NbNOF$_6$ in #146 was studied in r²SCAN+rVV10, where its magnetic moment equals 0.00 μB per formula unit.

Within r²SCAN+rVV10, the Eu-Pd-Hg compound EuPdHg$_2$ in #63 (remark: the magnetic order is undecided) is found to have a magnetic moment of 0.00 μB per formula unit.